Calculated properties

Q: What does LDA give for Hg2SO4 (space group P2/c)?
A: The calculated minimum vertical band gap is 2.458 eV.

Task: estimate the PBE0 result for ZrSSe (space group P21/m).
Answer: calculated minimum vertical band gap 2.227 eV

Task: estimate the B3LYP result for monoclinic AuCl3 (space group P21/c) (8 GPa).
Answer: calculated minimum vertical band gap 2.645 eV

Q: What does RS-DDH give for monoclinic AgBiO2 (space group P21/m)?
A: The calculated minimum vertical band gap is 3.201 eV.